r²SCAN gives Co3Be4B2 (P-62m) a G of 138 GPa and an elastic modulus of 340 GPa.
r²SCAN+rVV10 predicts that SbSiSe3 (No. 148) (at 300 K) has a phonon thermal conductivity (κ_ph) of 1.7 W/mK, a lattice contribution to thermal conductivity in the isotopically pure limit of 1.8 W/mK, a lattice thermal conductivity of a polycrystal with 100 nm grains of 1.3 W/mK, a phonon thermal diffusivity of 1.2 mm²/s, a C_V/V of 1.45 MJ/(m³ K) and a heat-capacity-weighted relative anharmonic linewidth (% of phonon frequency) of 4.0.